HSE06 hybrid DFT run on BeP2 (P2_1/c, monoclinic) finished: unit cell volume = 385.7 Å³, number of atoms in the cell = 24
r2SCAN+rVV10 run on Ga2SiS5 (Cmc2_1, orthorhombic) finished: unit cell volume (64 atoms) = 1364 Å³
r2SCAN meta-GGA run on In2ZnLaMg (I-4m2, tetragonal) finished: unit cell volume = 247.5 Å³, number of formula units Z = 2
r2SCAN meta-GGA run on MoTiCAs (P6_3mc, hexagonal) finished: unit cell volume = 105.5 Å³, number of atoms in the cell = 8
r2SCAN meta-GGA run on Ir2BaP2 (I4/mmm, tetragonal) finished: unit cell volume = 200.0 Å³, number of formula units Z = 2
r2SCAN+rVV10 run on ZnLiSiPN4 (I-4, tetragonal) finished: unit cell volume = 154.7 Å³, number of formula units Z = 2
MS2 run on GaCo2Zn (Fm-3m, cubic) finished: unit cell volume = 182.2 Å³, number of atoms in the cell = 16, volume per atom = 11.39 Å³
r2SCAN meta-GGA run on Co4Ni3 (P63/m) finished: unit cell volume = 148.2 Å³, number of formula units Z = 2